Calculated properties

MS2 gives VZn2 in P6/mmm (on the lattice of VCu2) a near-Fermi-level density of states (DOS, window half-width ≈ 0.2 eV) of 0.696 states/eV per atom, an average electron speed at the Fermi level of 3.723 10⁵ m/s, a spin polarization near the Fermi level of 34.85 % and a largest local magnetic moment (spin contribution) of 1.275 μB.
PBEsol gives cubic NbRu₂Ge in Fm-3m a near-Fermi-level density of states (DOS, window half-width ≈ 0.2 eV) of 1.429 states/eV per atom, an average electron speed at the Fermi level of 1.917 10⁵ m/s, a polarization-averaged intraband plasma energy of 3.715 eV and a direction-averaged ρλ of 9.737 10⁻¹⁶ Ω m².
r2SCAN gives tetragonal FeCu₃Ni₃ in I4mm a near-Fermi-level density of states (DOS, window half-width ≈ 0.2 eV) of 0.899 states/eV per atom, a spin polarization near the Fermi level of -52.17 % and a largest local magnetic moment (spin contribution) of 2.972 μB.
LDA (VWN) gives hexagonal NbRuSi in P-6m2 (biaxially strained by +3% in the (10-10) plane) a near-Fermi-level density of states (DOS, window half-width ≈ 0.2 eV) of 0.592 states/eV per atom and an average electron speed at the Fermi level of 4.776 10⁵ m/s.
MS2 predicts that trigonal InGa₂AsSb₂ in P3m1 (biaxially strained by -2.4% in the (0001) plane) has a near-Fermi-level density of states (DOS, window half-width ≈ 0.2 eV) of 0.078 states/eV per atom.
r2SCAN+rVV10 gives the (110) surface of CrGeO4 in I41md (8.8 Å film) a near-Fermi-level density of states (DOS, window half-width ≈ 0.2 eV) of 0.282 states/eV per atom, a spin polarization near the Fermi level of 100 % and a largest local magnetic moment (spin contribution) of 2.133 μB.
r2SCAN predicts that tetragonal Cu₃SbTe₄ in I-42m (biaxially strained by +3% in the (001) plane) has a near-Fermi-level density of states (DOS, window half-width ≈ 0.2 eV) of 0.319 states/eV per atom, an E(ε) − E(0) of 9.187 meV atom⁻¹ and a mean in-plane stress σ∥ (positive = tensile) of 1.757 GPa.
HSE06+D3(BJ) predicts that a sheet of Ni3GeTe2 (two layers, parallel, Te over Te) has a near-Fermi-level density of states (DOS, window half-width ≈ 0.2 eV) of 0.365 states/eV per atom.
SCAN+rVV10 predicts that Ti2NiAu in P4mm (-2.4% biaxial strain in the (100) plane) has a near-Fermi-level density of states (DOS, window half-width ≈ 0.2 eV) of 0.791 states/eV per atom and an average electron speed at the Fermi level of 2.825 10⁵ m/s.
BEEF-vdW gives Hf3VC2N2 in P4mm (remark: doubtful: the cell isn't fully relaxed) a near-Fermi-level density of states (DOS, window half-width ≈ 0.2 eV) of 0.493 states/eV per atom, a spin polarization near the Fermi level of 55.95 % and a largest local magnetic moment (spin contribution) of 1.277 μB.
r2SCAN predicts that cubic CrFeCoGa in F-43m (remark: doubtful) has a near-Fermi-level density of states (DOS, window half-width ≈ 0.2 eV) of 0.279 states/eV per atom, an average electron speed at the Fermi level of 1.608 10⁵ m/s, a spin polarization near the Fermi level of 85.02 % and a largest local magnetic moment (spin contribution) of 2.363 μB.
r2SCAN+SOC predicts that monoclinic HfTaIr₂ in Pm has a near-Fermi-level density of states (DOS, window half-width ≈ 0.2 eV) of 0.551 states/eV per atom and an average electron speed at the Fermi level of 3.941 10⁵ m/s.